Calculations on rhombohedral Al1 Mo1 O3 in R3m with r2SCAN+U yield a total magnetic moment per atom of 0.0 μ_B/atom.